First-principles data

At the r2SCAN level, Y2PtAg3 in Pmm2 shows a Bader volume averaged over Y sites of 16.1 Å3, a Bader volume averaged over Pt sites of 26.4 Å3 and a Bader volume averaged over Ag sites of 23.8 Å3.
According to r2SCAN, Y2Ni3RhGa4 in P-4m2 has an average QTAIM charge of Y of 1.77 e, an average QTAIM charge of Ni of -0.72 e, an average QTAIM charge of Rh of -0.96 e and an average QTAIM charge of Ga of -0.10 e.
According to HSE06+SOC, holes in AgGaSnTe4 in I-4 has a Seebeck coefficient at 600 K and a carrier concentration of 1e+18 cm⁻³ of 480 μV K⁻¹, a Seebeck coefficient at 600 K and a carrier concentration of 1e+19 cm⁻³ of 295 μV K⁻¹, a Seebeck coefficient at 600 K and a carrier concentration of 1e+20 cm⁻³ of 163 μV K⁻¹ and a Seebeck coefficient at 600 K and a carrier concentration of 1e+21 cm⁻³ of 75 μV K⁻¹.
As measured, SiO2 (amorphous) has an electron mass of 0.5 m_e (film, tunnelling effective mass, thermally grown thin oxide, Fowler-Nordheim tunnelling). According to r2SCAN, SiO2 in #19 (+1% biaxial strain parallel to (010)) has an electron band mass of 0.54 m_0.
According to r²SCAN+rVV10 and r²SCAN, Tl2CdGeTe4 in #121 has a max. thickness-shear k² of 5.0 %, a largest effective e_31 of a substrate-clamped film of 0.50 C/m² and a maximum piezoelectric energy-harvesting figure of merit (FOM) of 0.94 GPa.
According to r2SCAN, ZrNbMoN5 in #14 has a density of 5.47 g/cm3, a ΔE vs. competing phases of 56 meV/atom and a cohesive energy per atom of 6.21 eV per atom.
According to r2SCAN, SrGaSn2 in #15 has an average QTAIM charge of Sr of 1.38 e, an average QTAIM charge of Ga of -0.45 e and an average QTAIM charge of Sn of -0.46 e.
At the AM05 level, ordered Ga0.5Al0.5N in #8 shows a theoretical smallest direct gap of 2.988 eV.
At the r2SCAN level, Sc2GaGe2 in #127 (remark: elastically unstable) shows a density of 5.48 g/cm3.
According to r2SCAN, TaZn in #166 has a cell volume per atom of 15.5 Å3/atom.
At the r2SCAN level, Li4ThU3Se8 in #166 shows a formation energy per atom of -1.60 eV per atom.
According to r2SCAN, Sc5ZrPd6 in #71 has an electronic density of states at the Fermi level N(E_F) of 0.73 per eV per atom.